Calculated properties

Task: estimate the r²SCAN with HSE06 band edges result for V_S in enargite Cu3AsS4 (site 4b at 0.25 0.66 0.37, in the growth that favours it most) (remark: further charges may be stable).
Answer: defect formation energy of the 0 charge state for EF at the valence band edge 0.98 eV

Task: estimate the r²SCAN+rVV10 with HSE06 band edges result for O on Se's site in 2H-WSe2 in P63/mmc (in the growth that favours it most).
Answer: defect formation energy of the 0 charge state for EF at the valence band edge 0.67 eV

Task: estimate the r²SCAN with HSE06 band edges result for Ga vacancy in InGa3N4 in Cm (site 2a at 0.75 0 0.09, in equilibrium with the phases into which the crystal would decompose) (remark: further charges may be stable).
Answer: defect formation energy of the +3 charge state for EF at the valence band edge 3.97 eV, defect formation energy of the +2 charge state for EF at the valence band edge 4.21 eV, defect formation energy of the +1 charge state for EF at the valence band edge 4.82 eV, defect formation energy of the -1 charge state for EF at the valence band edge 7.12 eV, defect formation energy of the -2 charge state for EF at the valence band edge 8.75 eV and defect formation energy of the -3 charge state for EF at the valence band edge 10.83 eV

Q: What does r²SCAN+rVV10 with HSE06 band edges give for Sr vacancy in SrCa2BiN in P4/mmm (in the growth that favours it most) (remark: further charges may be stable)?
A: The defect formation energy of the 0 charge state for EF at the valence band edge is 2.98 eV, the defect formation energy of the -1 charge state for EF at the valence band edge is 2.99 eV and the defect formation energy of the -2 charge state for EF at the valence band edge is 3.01 eV.

Q: What does r²SCAN+rVV10 with HSE06 band edges give for Sc_In in zinc blende InAs (in the growth that favours it most)?
A: The defect formation energy of the 0 charge state for EF at the valence band edge is 1.26 eV.

Task: estimate the r²SCAN+rVV10 with HSE06 band edges result for V_I in Ca8AsP3I4 in No. 166 (site 9d at 0.5 0 0.5, in the growth that favours it most).
Answer: defect formation energy of the +1 charge state for EF at the valence band edge -0.53 eV, defect formation energy of the 0 charge state for EF at the valence band edge 0.79 eV and defect formation energy of the -1 charge state for EF at the valence band edge 3.10 eV

Q: What does r²SCAN with HSE06 band edges give for V_Li in Li5TlO4 in No. 137 (site 4d at 0.25 0.25 0.15, in the growth that favours it most) (remark: further charges may be stable)?
A: The defect formation energy of the +2 charge state for EF at the valence band edge is 0.67 eV, the defect formation energy of the +1 charge state for EF at the valence band edge is 1.21 eV, the defect formation energy of the 0 charge state for EF at the valence band edge is 1.63 eV and the defect formation energy of the -1 charge state for EF at the valence band edge is 2.74 eV.

Q: What does r²SCAN+rVV10 with HSE06 band edges give for H_i in BaCaZnP2 in No. 36 (in the growth that favours it most)?
A: The defect formation energy of the +1 charge state for EF at the valence band edge is 0.45 eV and the defect formation energy of the -1 charge state for EF at the valence band edge is 2.05 eV.

Q: What does r²SCAN with HSE06 band edges give for F on O's site in BiScO4 in Cmmm (site 4g at 0.31 0 0, in equilibrium with the phases into which the crystal would decompose)?
A: The defect formation energy of the +1 charge state for EF at the valence band edge is -1.11 eV and the defect formation energy of the 0 charge state for EF at the valence band edge is 0.63 eV.

Q: What does r²SCAN with HSE06 band edges give for V_Nb in Nb3Sb2Te5 in No. 217 (in the growth that favours it most) (remark: further charges may be stable)?
A: The defect formation energy of the 0 charge state for EF at the valence band edge is 2.87 eV, the defect formation energy of the -1 charge state for EF at the valence band edge is 3.37 eV and the defect formation energy of the -2 charge state for EF at the valence band edge is 4.23 eV.

Q: What does r²SCAN with HSE06 band edges give for interstitial Lu in Lu4Zr3O12 in P1 (in the growth that favours it most) (remark: further charges may be stable)?
A: The defect formation energy of the -3 charge state for EF at the valence band edge is 21.93 eV.

Task: estimate the r²SCAN with HSE06 band edges result for Ga_Na in β-NaGaO2 (in the growth that favours it most) (remark: further charges may be stable).
Answer: defect formation energy of the +2 charge state for EF at the valence band edge -5.10 eV, defect formation energy of the +1 charge state for EF at the valence band edge -1.75 eV and defect formation energy of the 0 charge state for EF at the valence band edge 1.63 eV

Q: What does r²SCAN with HSE06 band edges give for V_Se in Ag2CdSiSe2S2 in No. 5 (in the growth that favours it most)?
A: The defect formation energy of the +2 charge state for EF at the valence band edge is 0.88 eV, the defect formation energy of the +1 charge state for EF at the valence band edge is 1.82 eV and the defect formation energy of the 0 charge state for EF at the valence band edge is 2.08 eV.

Task: estimate the r²SCAN with HSE06 band edges result for O on As's site in Ti2Rh2SbAs in Pm (site 1a at 0.25 0 0.24, in the growth that favours it most) (remark: further charges may be stable).
Answer: defect formation energy of the 0 charge state for EF at the valence band edge 5.11 eV, defect formation energy of the -1 charge state for EF at the valence band edge 5.45 eV, defect formation energy of the -2 charge state for EF at the valence band edge 6.25 eV and defect formation energy of the -3 charge state for EF at the valence band edge 7.35 eV

Task: estimate the r²SCAN with HSE06 band edges result for Ca_Na in KNa2P3O9 in No. 2 (site 2i at 0.23 0.93 0.83, in the growth that favours it most).
Answer: defect formation energy of the +1 charge state for EF at the valence band edge -3.54 eV and defect formation energy of the -1 charge state for EF at the valence band edge 5.82 eV

Q: What does r²SCAN with HSE06 band edges give for B on Si's site in 10H-SiC in P3m1 (site 1b at 1/3 2/3 0.1, in the growth that favours it most)?
A: The defect formation energy of the +1 charge state for EF at the valence band edge is 2.87 eV, the defect formation energy of the 0 charge state for EF at the valence band edge is 2.30 eV and the defect formation energy of the -1 charge state for EF at the valence band edge is 2.94 eV.

Q: What does r²SCAN with HSE06 band edges give for Mg on Al's site in Al4B6O15 in R3 (site 3a at 0 0 0, in the growth that favours it most) (remark: further charges may be stable)?
A: The defect formation energy of the 0 charge state for EF at the valence band edge is 1.90 eV and the defect formation energy of the -1 charge state for EF at the valence band edge is 3.79 eV.

Task: estimate the r²SCAN with HSE06 band edges result for Cl_O in LaTa3O9 in No. 12 (site 4i at 0.32 0 0.0, in the growth that favours it most).
Answer: defect formation energy of the +1 charge state for EF at the valence band edge -2.06 eV and defect formation energy of the 0 charge state for EF at the valence band edge 1.73 eV

Task: estimate the r²SCAN+rVV10 with HSE06 band edges result for Te_i in MgCd4Te5 in No. 119 (in the growth that favours it most).
Answer: defect formation energy of the +2 charge state for EF at the valence band edge 1.41 eV, defect formation energy of the +1 charge state for EF at the valence band edge 1.48 eV, defect formation energy of the 0 charge state for EF at the valence band edge 1.93 eV, defect formation energy of the -1 charge state for EF at the valence band edge 4.09 eV and defect formation energy of the -2 charge state for EF at the valence band edge 6.32 eV

Task: estimate the r²SCAN with HSE06 band edges result for V_W in hexagonal WSi2 in No. 180 (in the growth that favours it most).
Answer: defect formation energy of the -4 charge state for EF at the valence band edge 2.12 eV

Task: estimate the r²SCAN with HSE06 band edges result for H_i in α-ZnP2 in No. 96 (in the growth that favours it most).
Answer: defect formation energy of the +1 charge state for EF at the valence band edge 0.54 eV, defect formation energy of the 0 charge state for EF at the valence band edge 2.44 eV and defect formation energy of the -1 charge state for EF at the valence band edge 3.52 eV

Q: What does r²SCAN+rVV10 with HSE06 band edges give for W_V in AgVO3·H2O in No. 62 (in the growth that favours it most) (remark: further charges may be stable)?
A: The defect formation energy of the 0 charge state for EF at the valence band edge is 1.54 eV.

Q: What does r²SCAN with HSE06 band edges give for P_Ga in Ca3Ga2P4 in No. 15 (in the growth that favours it most) (remark: further charges may be stable)?
A: The defect formation energy of the +2 charge state for EF at the valence band edge is 0.98 eV, the defect formation energy of the +1 charge state for EF at the valence band edge is 1.47 eV, the defect formation energy of the 0 charge state for EF at the valence band edge is 1.86 eV, the defect formation energy of the -1 charge state for EF at the valence band edge is 3.12 eV and the defect formation energy of the -2 charge state for EF at the valence band edge is 4.13 eV.

Task: estimate the r²SCAN+rVV10 with HSE06 band edges result for V_Se in alpha-GeSe (in the growth that favours it most).
Answer: defect formation energy of the +2 charge state for EF at the valence band edge 1.24 eV, defect formation energy of the +1 charge state for EF at the valence band edge 1.74 eV and defect formation energy of the 0 charge state for EF at the valence band edge 2.04 eV